Calculated properties

- SrAuSnF$_7$ in P2/m, monoclinic: r²SCAN volume of the conventional unit cell 928.2 Å³, number of atoms in the cell 60